## KCl2 (I4/mmm)
HSE results
calculated band gap: 3.75 eV

## arsenic trioxide (C2), two-dimensional structure, 1-layer-thick film
rVV10 results
energy of cleavage: 0.25 J m-2

## MoSi (Pnma)
r²SCAN results
mean interband ε″ (800–2500 nm): 31

## EuZn5 (P6/mmm)
r²SCAN results
11 component of the elastic stiffness tensor in Voigt notation: 114 GPa
12 component of the elastic stiffness tensor in Voigt notation: 50.0 GPa
13 component of the elastic stiffness tensor in Voigt notation: 41.2 GPa
33 component of the elastic stiffness tensor in Voigt notation: 162 GPa
44 component of the elastic stiffness tensor in Voigt notation: 51.1 GPa

## Pb3GeO5 (P21), Bi on Pb's site, site 2a at 0.48 0.25 0.05, in the growth that favours it most
r2SCAN with HSE06 band edges results
formation energy E_f of the defect with charge +1 for a Fermi level at the top of the valence band: -1.73 eV
formation energy E_f of the defect with charge 0 for a Fermi level at the top of the valence band: 1.14 eV
formation energy E_f of the defect with charge -1 for a Fermi level at the top of the valence band: 4.23 eV

## ordered GaTe0.5S2.5 (P1)
r²SCAN results
calculated band gap: 1.90 eV

## Ag3(NO3)2(N3) (Cmc21)
r²SCAN results
high-frequency dielectric constant: 3.70
ε_0 − ε_∞: 4.42
index of refraction (n): 1.92
linear birefringence: 0.511
normal-incidence reflectivity from ε_∞: 0.100
α_el: 20.3 Å³ per formula unit

## YHfPd6 (P4/mmm)
r²SCAN results
ρλ along the worst axis: 26.1 ×10⁻¹⁶ Ω m²

## cadmium aluminate (P-42m)
PET-OMAD-S (machine-learned potential) results
lowest optical phonon frequency at Γ (imaginary shown as negative): 91.77 1/cm
κ_l,avg (300 K): 13.91 W m-1 K-1
lattice thermal conductivity κ_⊥ (normal to c) at 300 K: 16.66 W m-1 K-1
c-axis component of the lattice thermal conductivity tensor at 300 K: 8.411 W m-1 K-1
direction-averaged lattice contribution to the thermal conductivity at 300 K with every element isotopically pure: 14.07 W m-1 K-1

## Sc4B3C4 (Cmmm)
r²SCAN results
shortest B–C bond length: 1.46 angstrom
shortest Sc–C bond length: 2.11 angstrom

## KTlZnF6 (P-31c)
r²SCAN results
calculated minimum vertical band gap in the presence of SOC: 3.52 eV

## Rb2TiSi3O9 (P63/m)
r²SCAN results
energy above hull (E_hull): 0.0 meV per atom
cohesive energy E_c: 6.02 eV/atom
volumetric mass density: 3.60 g/cm³

## Nb4CAs2 (Pbam)
r²SCAN results
cell volume per atom: 16.0 Å3/atom

## Hf2Rh4Pd2B (I4/mmm)
r²SCAN results
unscreened intraband plasma energy: 3.15 eV
smallest principal Drude plasma energy ħω_p: 2.85 eV
lowest plasmon energy: 21.71 eV
solar-weighted absorptance of an optically thick sample: 47 %
fraction of daylight transmitted by a 10-nm-thick film: 17 %
spectral extent of optical hyperbolicity: 0.00 eV

## yttrium sulfate (R-3c)
r²SCAN results
total (electronic + ionic) dielectric constant: 5.8

## monoclinic ZrO2 (P21/c), Y on Zr's site next to interstitial F
r²SCAN results
remark: Y_Zr–F_i(0) can rearrange into a lower defect; the host may rearrange around Y_Zr–F_i(0); Y_Zr–F_i can rearrange into a lower defect
metastable (0/-) level relative to the valence band maximum: 1.10 eV

## HgZn3S3Te (R3m), under uniaxial strain of +1.6% in the [1-100] direction, other dimensions fixed
Stillinger-Weber (force field) results
lowest optical phonon frequency at Γ (imaginary shown as negative): 40.21 1/cm

## wollastonite (CaSiO3) (P-1)
r²SCAN results
average phonon frequency of the Ca atoms: 227 1/cm
average phonon frequency of the Si atoms: 593 1/cm
average phonon frequency of the O atoms: 490 1/cm

## cobalt triantimonide (Im-3)
r²SCAN results
pressure derivative of the highest mode frequency: 5.6 cm-1/GPa
Grüneisen parameter of the highest-frequency mode: 1.92
lowest mode gamma of vibrations at 50 cm-1 or higher: 0.3
bulk modulus of elasticity: 92 GPa
measured: bulk modulus 81 GPa (skutterudite)

## magnesium orthosilicate (I41/amd), As_Mg center, substituted fraction x = 1/8
HSE results
remark: doubtful
calculated largest energy gap near the Fermi level: 1.704 eV
measured: undoped Mg2SiO4 (forsterite, Pnma): band gap 8.7 eV (300 K, normal-incidence specular reflectance)

## Cs3NaNp3S8 (R-3m)
r2SCAN+rVV10 results
effective density of states at the valence band edge at 300 K: 1.8e+20 cm⁻³
spacing between the uppermost valence band and the next one of like spin: 0.01 eV
energy spacing ΔE between the α- and β-spin valence-band tops: 0.04 eV

## Sr2Pd4CuSn3 (P-4m2)
r²SCAN results
CIELAB lightness L*: 79
redness (a*): 6
b*: 7
C* value in CIELAB color space: 9

## ScMgAl2 (Cmcm)
r²SCAN results
ρλ along the worst axis: 19.4 ×10⁻¹⁶ Ω m²

## Ti3MoRu2 (P4/mmm), Ag_Ru center, substituted fraction x = 1/8
GGA-PBEsol results
energy of substitution: 1.70 eV